At the DFT-r2SCAN level, intermetallic SrCaAuAl (Amm2) shows a states at Fermi level with spin-orbit coupling of 0.75 per eV per atom.
At the DFT-r2SCAN level, Sc6PtZn5 (Cmmm) shows a states at Fermi level with spin-orbit coupling of 0.63 per eV per atom and a cohesive energy with spin-orbit coupling of 3.62 eV/atom.
At the DFT-r2SCAN level, intermetallic CoIr4Ga5 (P4/mmm) shows a states at Fermi level with spin-orbit coupling of 0.19 per eV per atom.
According to DFT-r2SCAN, Gd2YMg3Pd2Au (Amm2) has a states at Fermi level with spin-orbit coupling of 0.72 per eV per atom.
According to DFT-r2SCAN, intermetallic FeCo8Ir2 (C2/m) has a states at Fermi level with spin-orbit coupling of 0.75 per eV per atom and a cohesive energy with spin-orbit coupling of 4.93 eV/atom.
At the DFT-r2SCAN level, intermetallic Pu3Au4Zn2 (C2/m) shows a states at Fermi level with spin-orbit coupling of 0.71 per eV per atom.
According to DFT-r2SCAN, YTa2N4 (yttrium tantalum nitride) (Cmcm) has a states at Fermi level with spin-orbit coupling of 0.16 per eV per atom and a cohesive energy with spin-orbit coupling of 7.03 eV/atom.
According to DFT-r2SCAN, intermetallic Sc5ZrAu4 (P4/mmm) has a states at Fermi level with spin-orbit coupling of 0.73 per eV per atom.
At the DFT-r2SCAN level, CaPd2SbH (Cmcm) shows a states at Fermi level with spin-orbit coupling of 0.28 per eV per atom.
At the DFT-r2SCAN level, intermetallic ScHfRh (P4/nmm) shows a states at Fermi level with spin-orbit coupling of 0.61 per eV per atom and a cohesive energy with spin-orbit coupling of 5.75 eV/atom.
At the DFT-r2SCAN level, intermetallic MnNiPt3 (Cmcm) shows a states at Fermi level with spin-orbit coupling of 0.66 per eV per atom and a cohesive energy with spin-orbit coupling of 5.03 eV/atom.
According to DFT-r2SCAN, HfZr2Ni2AuZn3 (Amm2) has a states at Fermi level with spin-orbit coupling of 0.56 per eV per atom.
According to r²SCAN+rVV10, Ba9Sb3N2 (P-3m1) has a states at Fermi level with spin-orbit coupling of 0.49 per eV per atom.
At the DFT-r2SCAN level, Hf4BiAsP2 (P-6m2) shows a states at Fermi level with spin-orbit coupling of 0.19 per eV per atom.
At the DFT-r2SCAN level, ordered Rh2ZnSn0.5Si0.5 (P4/mmm) shows a states at Fermi level with spin-orbit coupling of 0.27 per eV per atom.
At the r²SCAN+U level, FeIrO4 (iron iridium oxide) (I4_1md) shows a states at Fermi level with spin-orbit coupling of 0.31 per eV per atom.
According to r²SCAN+rVV10, Mg2GeBi (R3m) has a states at Fermi level with spin-orbit coupling of 0.28 per eV per atom.
At the DFT-r2SCAN level, intermetallic PtZn2 (Cmcm) shows a states at Fermi level with spin-orbit coupling of 0.22 per eV per atom and a cohesive energy with spin-orbit coupling of 3.17 eV/atom.
At the DFT-r2SCAN level, intermetallic BaSn4 (I4/mmm) shows a states at Fermi level with spin-orbit coupling of 0.43 per eV per atom.
According to DFT-r2SCAN, intermetallic CrCo2Os (Cmcm) has a states at Fermi level with spin-orbit coupling of 0.57 per eV per atom and a cohesive energy with spin-orbit coupling of 5.02 eV/atom.
At the DFT-r2SCAN level, Rb2AlTe3O12 (R-3m) shows a states at Fermi level with spin-orbit coupling of 0.28 per eV per atom.
According to r²SCAN+rVV10, BaTeSe2 (Pm) has a states at Fermi level with spin-orbit coupling of 0.04 per eV per atom.
According to DFT-r2SCAN, TiNb2Ir (Ama2) has a states at Fermi level with spin-orbit coupling of 0.71 per eV per atom and a cohesive energy with spin-orbit coupling of 6.50 eV/atom.
According to DFT-r2SCAN, intermetallic VNi2Ir2 (C2/m) has a states at Fermi level with spin-orbit coupling of 1.18 per eV per atom and a cohesive energy with spin-orbit coupling of 5.57 eV/atom.
At the DFT-r2SCAN level, BaNi2Sb2 (barium nickel antimonide) (P2_1/m) shows a states at Fermi level with spin-orbit coupling of 0.66 per eV per atom.
At the DFT-r2SCAN level, intermetallic Sc3Sn7 (Cmmm) shows a states at Fermi level with spin-orbit coupling of 0.35 per eV per atom.
According to DFT-r2SCAN, K3Zn2PtO6 (potassium zinc platinum oxide) (C2/m) has a states at Fermi level with spin-orbit coupling of 0.55 per eV per atom and a cohesive energy with spin-orbit coupling of 3.64 eV/atom.
At the r²SCAN+rVV10 level, Sn5PSe4 (I4/mmm) shows a states at Fermi level with spin-orbit coupling of 0.27 per eV per atom.
At the r²SCAN+rVV10 level, SrSbAs (Pm) shows a states at Fermi level with spin-orbit coupling of 0.015 per eV per atom.
According to r²SCAN+rVV10, Bi3AuSe2 (P-3m1) has a states at Fermi level with spin-orbit coupling of 0.52 per eV per atom.
At the r²SCAN+U level, SrAm2Ti2O7 (strontium americium titanium oxide) (I4/mmm) shows a states at Fermi level with spin-orbit coupling of 0.35 per eV per atom.
At the r²SCAN+rVV10 level, Hg2CdSe2S (Cmc21) shows a states at Fermi level with spin-orbit coupling of 0.01 per eV per atom.